First-principles data

At the DFT (r2SCAN) level, ordered K0.4Na0.6H in C2/m shows a ΔE(VB1–VB2) of 0.36 eV.
According to DFT (r2SCAN), K2U7O22 in Pbam has a ΔE(VB1–VB2) of 0.00 eV.